Calculated properties

BaGa3 (P63/mmc, no. 194) by r2SCAN meta-GGA => main component Vzz of the EFG tensor at Ba -2.95 ×10²¹ V/m², EFG asymmetry parameter η at the Ba site 0.00, absolute value of the nuclear quadrupole coupling constant of barium 16.8 MHz, highest NQR transition frequency for Ba 8.40 MHz, main component Vzz of the EFG tensor at Ga -1.18 ×10²¹ V/m², EFG asymmetry parameter η at the Ga site 0.89
β-TeO2 (Pbca), interstitial Cu by r²SCAN+rVV10 with HSE06 band edges (remark: further charges may be stable) => 0–0 transition energy for electron capture starting from charge state +2 1.97 eV, Franck-Condon shift dFC for capture of an electron by a center of charge +2 1.09 eV, avg. phonon energy (e⁻ capture at q = +2) 41 meV, vertical emission energy for radiative electron capture by the +2 state 0.87 eV, emission FWHM at room temperature for electron capture in charge state +2 0.61 eV
Mo3Se4Te2 (P3m1, no. 156), pressurized to 3 GPa by PBEsol+DMFT => largest long-lived d-shell local moment in the paramagnetic state 0.043 μB, max. d-shell μ_inst 1.760 μB
CaGeSiO5 (C2/c, no. 15) by r2SCAN meta-GGA => frequency of the highest phonon mode 1023 1/cm, maximum ωLO(Γ) 1022 1/cm, arithmetic mean of the phonon frequencies 455 1/cm, θD (from mean phonon frequency) 874 K, widest phononic band gap 100 1/cm, zero-point vibrational energy (ZPVE) 84.7 meV per atom
ScInN2 (Pmc21, no. 26) by HSE06 hybrid DFT => computed VBM–CBM gap 2.81 eV
zinc tetraphosphide (P41212, no. 92), p-type transport by HSE06+SOC => S at carrier concentration 1e+18 cm⁻³ and T = 300 K 710 μV K⁻¹, S at carrier concentration 1e+19 cm⁻³ and T = 300 K 512 μV K⁻¹, S at carrier concentration 1e+20 cm⁻³ and T = 300 K 314 μV K⁻¹, S at carrier concentration 1e+21 cm⁻³ and T = 300 K 120 μV K⁻¹
Sc4PtIn3 (P4/mmm) by r2SCAN meta-GGA => K0 80 GPa
CaWS4 (I41/a, no. 88) by mBJ => electron effective mass m* 1.08 mₑ
Zr6NiIn2 (P-62m) by SevenNet-l3i5 (machine-learned potential) => volume per atom 21.8 A^3/atom
TiP contact to 6H-SiC(000-1) by r2SCAN meta-GGA => γ_int 2.27 J m⁻²
RbHf2W3N6 (P-6m2, no. 187) by r2SCAN meta-GGA => mass density 12.92 g/cc, energy relative to competing phases 379 meV per atom, cohesive energy 6.21 eV per atom, total DOS at the Fermi energy 0.35 per eV per atom
film of cubic VH2(111) on tetragonal Cu2HgSiTe4(001) by r²SCAN+rVV10 => minimum interfacial distance 1.65 Å, interface dipole barrier 0.218 eV
film of cubic AlAs(110) on α-Ge3N4(10-10) by r²SCAN+rVV10 => work per unit area to separate the interface into two free surfaces 2.10 J m⁻², minimum interfacial distance 1.83 Å, interface dipole barrier 0.45 eV
NaCuTiS3 (Pnma, no. 62), S self-interstitial, at the defect's most favorable μ limit by r²SCAN with HSE06 band edges (remark: further charges may be stable) => formation energy (EF = Eg/2) 1.44 eV
Ca4Hf4O11 (Pm, no. 6) by r2SCAN meta-GGA (remark: signs depend on the cell's orientation) => piezoelectric stress coefficient e31 -0.43 C/m², piezoelectric stress coefficient e32 -0.22 C/m², piezoelectric stress coefficient e33 -0.54 C/m², piezoelectric stress coefficient e35 -0.42 C/m²
SrLaMnSbO6 (Pc, no. 7) by r²SCAN+U => largest atomic magnetic moment 4.21 μB, magnetization 0.00 T, energy gain of the FM state over the most stable alternative spin configuration -14 meV per magnetic atom